Simulation summary

- MgInGaO4 [Imma], neutral In vacancy, 28-atom cell: GGA-PBEsol total spin magnetic moment of the cell 3 Bohr magnetons, maximum spin magnetic moment on a single atom 0.393 Bohr magnetons
- monoclinic LaTaO₄, C-on-O substitution (C_{O}) (site 3 of 4), 6.25% C: PBEsol+SOC total spin magnetic moment of the cell 1.997 Bohr magnetons, maximum spin magnetic moment on a single atom 0.662 Bohr magnetons, magnitude of the largest atomic orbital magnetic moment 0.003 Bohr magnetons
- Mg₂SiO₄ [Cmc2₁, No. 36], Ga-on-Si substitution (Ga_{Si}), 1 in 6: DFT-LDA (remark: doubtful: the moment doesn't fit the electron count, so bands are partly filled on this k-mesh) total spin magnetic moment of the cell 0.677 Bohr magnetons, maximum spin magnetic moment on a single atom 0.113 Bohr magnetons
- H₄CuBO₄Cl [P4/n, No. 85], Al-on-B substitution (Al_{B}), 1 in 4: PBEsol+SOC total spin magnetic moment of the cell 3.994 Bohr magnetons, maximum spin magnetic moment on a single atom 0.657 Bohr magnetons, magnitude of the largest atomic orbital magnetic moment 0.119 Bohr magnetons
- Ag₃CuCo₂Sn₂ [R-3m, No. 166], Pt-on-Cu substitution (Pt_{Cu}), 1 in 4: HSEsol (remark: doubtful) total spin magnetic moment of the cell 15.45 Bohr magnetons
- HfVBr₆ [P-31m, No. 162], neutral Li in an interstitial position (Liᵢ), 24-atom cell: DFT-LDA total spin magnetic moment of the cell 8 Bohr magnetons, maximum spin magnetic moment on a single atom 2.232 Bohr magnetons
- NaRhSe₂ [R-3m, No. 166], neutral Rh antisite on the Se site (Rh_{Se}), 28-atom cell: vdW-DF2 total spin magnetic moment of the cell 0.999 Bohr magnetons, maximum spin magnetic moment on a single atom 0.613 Bohr magnetons
- CsCuBr₃ [I4/mmm, No. 139], neutral Br vacancy defect (Vac_{Br}) (site 2 of 2), 30-atom cell: r2SCAN+D4 total spin magnetic moment of the cell 1 Bohr magnetons, maximum spin magnetic moment on a single atom 0.315 Bohr magnetons
- NaCuZrS₃ [Cmcm, No. 63], Co-on-Cu substitution (Co_{Cu}), 1 in 6: M11 total spin magnetic moment of the cell 2 Bohr magnetons, maximum spin magnetic moment on a single atom 2.022 Bohr magnetons
- chalcopyrite MgSiAs₂, Re-on-Mg substitution (Re_{Mg}), 1 in 16: SCAN+rVV10 total spin magnetic moment of the cell 1 Bohr magnetons, maximum spin magnetic moment on a single atom 0.642 Bohr magnetons
- Y₇RuO₁₂ [P1, No. 1], close pair: r2SCAN meta-GGA total spin magnetic moment of the cell 2 Bohr magnetons, maximum spin magnetic moment on a single atom 0.721 Bohr magnetons
- MgSc₂HfO₆ [R3, No. 146], neutral Sc antisite on the Hf site (Sc_{Hf}), 40-atom cell: GGA-PBEsol total spin magnetic moment of the cell 0.998 Bohr magnetons, maximum spin magnetic moment on a single atom 0.099 Bohr magnetons